Simulation summary

In2SeS2 (I4_1md) | HSE06 | calculated E_gap 2.70 eV
BiNb3(PO4)6 (R3) | r2SCAN | effective mass of holes in the a–b plane 19 m_0 | c-axis hole effective mass 23 m_0
Ti4AsSe5 (C2/m) | r2SCAN | Ti-3d N(EF) per eV per Ti atom 1.17 | As-4s N(EF) per eV per As atom 0.005 | As-4p N(EF) per eV per As atom 0.055 | Se-4p N(EF) per eV per Se atom 0.14
corundum (aluminum(III) oxide), Y dopant on an Al site neighboring a F dopant on an O site (YAl–FO) | HSE06 | total magnetic moment in charge state +1 0 μ_B | total magnetic moment in charge state -1 0 μ_B
KMn2O4 (P-1) | r²SCAN+U | elastic modulus c24 -2.7 GPa | elastic modulus c25 -1.2 GPa | elastic modulus c26 6.8 GPa | elastic modulus c34 -0.2 GPa | elastic modulus c35 1.4 GPa | elastic modulus c36 4.6 GPa
Fe7Co (I4/mmm) | r2SCAN | incompressibility 183 GPa
antifluorite dimagnesium stannide, conduction-band electrons | HSE06 + spin-orbit coupling | thermoelectric power at 300 K and a carrier density of 1e+18 cm⁻³ -67 μV K⁻¹ | thermoelectric power at 300 K and a carrier density of 1e+19 cm⁻³ -158 μV K⁻¹ | thermoelectric power at 300 K and a carrier density of 1e+20 cm⁻³ -87 μV K⁻¹ | thermoelectric power at 300 K and a carrier density of 1e+21 cm⁻³ -40 μV K⁻¹
Ca2GaSn2 (P4/mbm) | r2SCAN | worst-axis resistivity scaling figure of merit ρ0 × λ 25.1 ×10⁻¹⁶ Ω m²
BN (F-43m), interstitial Cu | HSE06 | 0–0 transition energy for hole capture starting from charge state 0 4.50 eV | Franck–Condon shift for hole capture at charge 0 1.18 eV | mean energy of the phonons coupled to hole capture by a centre of charge 0 99 meV | classical barrier ΔEb for non-radiative hole capture in the 0 charge state 2.32 eV | emission peak energy for radiative hole capture in charge state 0 3.32 eV | emission FWHM at 300 K for hole capture in charge state 0 0.82 eV
Rb4LiCd3F12 (Im-3m) | r2SCAN | Re εr at 633 nm wavelength 1.6 | Im(ε) at 633 nm 0.48
BiSb3Te6 (P2_1/m), Te vacancy (VTe), Wyckoff position 2e at (0.57, 0.25, 0.89) | r²SCAN+rVV10 with HSE06 band edges (remark: further charges may be stable) | no-phonon line energy for electron trapping by the defect in charge state +1 0.35 eV | relaxation energy for electron capture in charge state +1 0.22 eV | mean phonon energy ħω for electron capture at q = +1 11 meV | lower-bound Huang-Rhys factor for capture of an electron by the defect with charge +1 20.2 | classical barrier for nonradiative electron capture in the +1 charge state 0.02 eV
film of Cu(100) (Fm-3m) on Sr2Si(100) (Pnma), fit 3 | r²SCAN+rVV10 | shortest distance across the interface 2.38 Å | interface dipole (ID) 2.95 eV
InAl4As2Sb3 (Cm), uniaxial [010] strain of -2% | CAM-B3LYP | calculated smallest valence-to-conduction band gap at the same k-point 4.319 eV
PbF2(111) (Fm-3m)/MgB9N(10-11) (R-3m) interface | r²SCAN+rVV10 with HSE06 band edges | valence-band edge of PbF2 above that of MgB9N -2.64 eV | conduction-band edge of PbF2 above that of MgB9N 0.430 eV
C3H9Br2N (P2_1/c) | r²SCAN+rVV10 | C 2p PDOS per atom integrated over occupied states 3.0 | normalized first moment of the occupied C 2p projected density of states about the VBM -5.13 eV | H 1s PDOS per atom integrated over occupied states 0.6 | normalized first moment of the occupied H 1s projected density of states about the VBM -5.33 eV | N 2p PDOS per atom integrated over occupied states 3.4 | normalized first moment of the occupied N 2p projected density of states about the VBM -7.19 eV
L12 TiCo3 | LDA | density of states within about 0.2 eV of the Fermi energy 1.350 states/eV per atom | mean Fermi velocity ⟨vF⟩ 2.428 10⁵ m/s | highest spin moment of any atom 0.000 μ_B